At the r2SCAN+rVV10 level, C$_{28}$H$_{34}$ [P-1] shows a mean Bader charge (C) of -0.02 e and a mean Bader charge (H) of 0.02 e.